DFT results

compound  space group  theory  result
Ca3Fe2W2O12  Pm  r2SCAN+U  sizes of spin moments (with spin-orbit coupling, Fe) 4.00 μB
Co2MnSn  Fm-3m  r²SCAN  sizes of spin moments (with spin-orbit coupling, Co) 1.06 μB; sizes of spin moments (with spin-orbit coupling, Mn) 3.40 μB; net spin moment (with spin-orbit coupling) 5.18 μB per formula unit
RaSrCu2O4  P4/mmm  r2SCAN+U  sizes of spin moments (with spin-orbit coupling, Cu) 0.52 μB
NiMn3Sn2(PO4)6  P1  r2SCAN+U  sizes of spin moments (with spin-orbit coupling, Ni) 1.71 μB